DFT results

1. AgNbS3 (space group Cmcm): HSE06+SOC ratio of electrical conductivity to relaxation time at 300 K without doping 0.0051 ×10¹⁸ per Ω m s, ratio of electrical conductivity to relaxation time at 600 K without doping 0.21 ×10¹⁸ per Ω m s, ratio of electrical conductivity to relaxation time at 900 K without doping 0.93 ×10¹⁸ per Ω m s
2. Na2ZrSe3 (space group C2/m): r²SCAN+SOC intrinsic conductivity normalised by the scattering time τ along the axis of highest σ at 900 K 0.00061 ×10¹⁸ per Ω m s, second-largest principal value of intrinsic σ/τ at 900 K 0.00047 ×10¹⁸ per Ω m s, undoped electrical conductivity normalised by relaxation time τ (third principal axis, 900 K) 0.00021 ×10¹⁸ per Ω m s
3. Ag2CdSiSe3S (space group Cm): HSE06+SOC intrinsic conductivity normalised by the scattering time τ along the axis of highest σ at 900 K 0.00058 ×10¹⁸ per Ω m s, second-largest principal value of intrinsic σ/τ at 900 K 0.00053 ×10¹⁸ per Ω m s, undoped electrical conductivity normalised by relaxation time τ (third principal axis, 900 K) 0.00041 ×10¹⁸ per Ω m s
4. BaSc2S4 (space group Pnma): r²SCAN+SOC σ_aa/τ at zero doping and T = 900 K 0.00015 ×10¹⁸ per Ω m s, relaxation-time-normalized electrical conductivity of the undoped crystal parallel to the b axis at 900 K 0.00032 ×10¹⁸ per Ω m s, c-axis electrical conductivity per relaxation time σ/τ of the undoped material at 900 K 0.00014 ×10¹⁸ per Ω m s
5. Ca3PbH2 (space group Cmcm): HSE06+SOC ratio of electrical conductivity to relaxation time at 300 K without doping 0.0085 ×10¹⁸ per Ω m s, ratio of electrical conductivity to relaxation time at 600 K without doping 0.27 ×10¹⁸ per Ω m s, ratio of electrical conductivity to relaxation time at 900 K without doping 1.2 ×10¹⁸ per Ω m s
6. CaPtP (space group Pmc21): r²SCAN+SOC (remark: The undoped crystal's own electrons and holes change the coefficient by 10 μV/K or more up to 10²⁰ per cm³ at 300 K, up to 10²⁰ at 600 K and up to 10²¹ at 900 K, and the second set's often at heavier doping and lower temperature too. Those values, of which some even have their sign reversed, hang on the overlap, and on giving electrons and holes the same relaxation time. r2SCAN can close a real gap. HSE06 gives these bands no gap) ratio of electrical conductivity to relaxation time at 300 K without doping 10 ×10¹⁸ per Ω m s, ratio of electrical conductivity to relaxation time at 600 K without doping 12 ×10¹⁸ per Ω m s, ratio of electrical conductivity to relaxation time at 900 K without doping 15 ×10¹⁸ per Ω m s
7. Er2NiAs2 (space group P63/mmc): r²SCAN+SOC (remark: The undoped crystal's own electrons and holes change the coefficient by 10 μV/K or more up to 10²¹ per cm³ at 300 K, up to 10²¹ at 600 K and up to 10²¹ at 900 K, and the second set's often at heavier doping and lower temperature too. Those values, of which some even have their sign reversed, hang on the overlap, and on giving electrons and holes the same relaxation time. r2SCAN can close a real gap. In the DFT code and without spin-orbit coupling, HSE06 gives these bands no gap) σ_aa/τ at zero doping and T = 300 K 100 ×10¹⁸ per Ω m s, σ_aa/τ at zero doping and T = 600 K 110 ×10¹⁸ per Ω m s, σ_aa/τ at zero doping and T = 900 K 120 ×10¹⁸ per Ω m s, c-axis electrical conductivity per relaxation time σ/τ of the undoped material at 300 K 58 ×10¹⁸ per Ω m s, c-axis electrical conductivity per relaxation time σ/τ of the undoped material at 600 K 56 ×10¹⁸ per Ω m s, c-axis electrical conductivity per relaxation time σ/τ of the undoped material at 900 K 54 ×10¹⁸ per Ω m s
8. La3SbO3 (space group C2/m): r²SCAN+SOC (remark: The undoped crystal's own electrons and holes change the coefficient by 10 μV/K or more up to 10¹⁸ per cm³ at 900 K, and the second set's often at heavier doping and lower temperature too. Those values hang on the gap, and on giving electrons and holes the same relaxation time. r2SCAN usually makes a gap too narrow. HSE06 gives these bands a gap of 1.26 eV) ratio of electrical conductivity to relaxation time at 600 K without doping 0.0015 ×10¹⁸ per Ω m s, ratio of electrical conductivity to relaxation time at 900 K without doping 0.062 ×10¹⁸ per Ω m s